Calculated properties

compound, space group, theory, conventional cell volume [Å³], number of atoms in the cell
AlCaCl5, "C2/c, #15", PBEsol, 683.8, 28